Computed values

crystal & space group & functional & result \\
\hline
W2CSi & R-3m & GGA-PBEsol & volume of the unit cell (hexagonal axes, 12 atoms) 151.4 Å³; volume per atom 12.61 Å³ \\
PbHg2Se2Te & P3m1 & DFT-LDA & volume of the unit cell (6 atoms) 150.6 Å³; volume per atom 25.10 Å³ \\